{"compound": "Lu5As2O10Cl", "space_group": "#12", "method": "DFT (r2SCAN)", "distance between the nearest arsenic and oxygen atoms [Å]": 1.75, "distance between the nearest lutetium and oxygen atoms [Å]": 2.16, "distance between the nearest arsenic and chlorine atoms [Å]": 2.98}
{"compound": "SrSi7P10", "space_group": "#1", "system": "P vacancy defect, lattice site 1a (0.55 0.16 0.91), growth environment most favourable for its incorporation", "method": "r2SCAN with HSE06 band edges", "formation energy at the VBM for charge state +1 [eV]": 0.51, "formation energy at the VBM for charge state 0 [eV]": 1.35, "formation energy at the VBM for charge state -1 [eV]": 2.51}